At the r²SCAN level, NiAs-type PtSb (P63/mmc, no. 194) shows a vib. free energy (50 K) of 18 meV per atom, a vib. free energy (100 K) of 11 meV per atom, a vib. free energy (200 K) of -18 meV per atom, a vib. free energy (298 K) of -59 meV per atom, a vib. free energy (600 K) of -229 meV per atom and a vib. free energy (1000 K) of -514 meV per atom.
At the r²SCAN level, AlBa4SbO8 (Cmmm, no. 65) shows a vib. free energy (50 K) of 54 meV per atom, a vib. free energy (100 K) of 51 meV per atom, a vib. free energy (200 K) of 39 meV per atom, a vib. free energy (298 K) of 19 meV per atom, a vib. free energy (600 K) of -83 meV per atom and a vib. free energy (1000 K) of -275 meV per atom.
According to r²SCAN, VAlY3S7 (P63, no. 173) has a vib. free energy (50 K) of 41 meV per atom, a vib. free energy (100 K) of 39 meV per atom, a vib. free energy (200 K) of 25 meV per atom, a vib. free energy (298 K) of 1 meV per atom, a vib. free energy (600 K) of -113 meV per atom and a vib. free energy (1000 K) of -323 meV per atom.
At the r2SCAN+U level, MoNb9O25 (C2, no. 5) shows a vib. free energy (50 K) of 68 meV per atom, a vib. free energy (100 K) of 67 meV per atom, a vib. free energy (200 K) of 58 meV per atom, a vib. free energy (298 K) of 42 meV per atom, a vib. free energy (600 K) of -44 meV per atom and a vib. free energy (1000 K) of -212 meV per atom.
At the r²SCAN level, RhInZnO4 (Imma, no. 74) shows a vib. free energy (50 K) of 65 meV per atom, a vib. free energy (100 K) of 64 meV per atom, a vib. free energy (200 K) of 55 meV per atom, a vib. free energy (298 K) of 39 meV per atom, a vib. free energy (600 K) of -46 meV per atom and a vib. free energy (1000 K) of -215 meV per atom.
According to r2SCAN+rVV10, HoNaCs2Cl6 (Fm-3m, no. 225) has a vib. free energy (50 K) of 21 meV per atom, a vib. free energy (100 K) of 14 meV per atom, a vib. free energy (200 K) of -15 meV per atom, a vib. free energy (298 K) of -56 meV per atom, a vib. free energy (600 K) of -223 meV per atom and a vib. free energy (1000 K) of -504 meV per atom.
At the r²SCAN level, Cr2BaS4 (Pmmn, no. 59) shows a vib. free energy (50 K) of 41 meV per atom, a vib. free energy (100 K) of 38 meV per atom, a vib. free energy (200 K) of 24 meV per atom, a vib. free energy (298 K) of 0.0 meV per atom, a vib. free energy (600 K) of -114 meV per atom and a vib. free energy (1000 K) of -324 meV per atom.
According to r²SCAN, α″-Fe8N has a vib. free energy (50 K) of 48 meV per atom, a vib. free energy (100 K) of 47 meV per atom, a vib. free energy (200 K) of 36 meV per atom, a vib. free energy (298 K) of 15 meV per atom, a vib. free energy (600 K) of -87 meV per atom and a vib. free energy (1000 K) of -280 meV per atom.